Simulation summary

| Crystal | Space group | Case | Functional | Average DOS within approximately ±0.4 eV of the Fermi level [states/eV per atom] |
|---|---|---|---|---|
| FePd2Al4 | R-3m | - | AM05 | 0.482 |
| IrCoGe<sub>4</sub> | P4/mmm, #123 | In<sub>Ir</sub> center, substitution level 1/4 | PBEsol | 0.412 |